Computed values

We ran r2SCAN on Sr3CdF8 (I4/mmm) and found that its volume per atom is 15.3 Å3/atom. When TiNaKF6 (P6_3mc) is calculated with r2SCAN, the volume per atom is 17.2 Å3/atom. We ran PBEsol on Sn4SSeTe2 (C2/m) and found that its volume per atom is 27.9 Å3/atom. We ran r2SCAN+rVV10 on NpPrO2I2 (P4mm) and found that its volume per atom is 25.3 Å3/atom. We ran r2SCAN on Li3Ca2PaSe6 (C2/m) and found that its volume per atom is 23.7 Å3/atom. When Zr2Ag2ZnF14 (C2/m) is calculated with SevenNet-l3i5 (machine-learned potential), the volume per atom is 15.3 Å3/atom. When Rh6LiSi4 (P-6m2) is calculated with r2SCAN, the volume per atom is 14.0 Å3/atom. When CuNi2Ru3 (P4mm) (under biaxial strain of -2.25% in the (001) plane) is calculated with r2SCAN, the volume per atom is 12.2 Å3/atom.